First-principles data

With r2SCAN meta-GGA, we obtain for huntite-type TmAl₃B₄O₁₂ (remark: 4f levels left out) a calculated minimum direct band gap of 6.48 eV. Calculations on Nb₃ScO₆ in No. 155 with HSE06 hybrid DFT yield a calculated minimum direct band gap of 2.11 eV and a calculated SOC-corrected band gap of 1.71 eV. Calculations on C₇H₃AgN₂O₆ in No. 14 with HSE06 hybrid DFT yield a calculated minimum direct band gap of 2.35 eV and a calculated SOC-corrected band gap of 2.32 eV. With HSE06 hybrid DFT, we obtain for FeHCl₄ in No. 11 a calculated minimum direct band gap of 3.29 eV.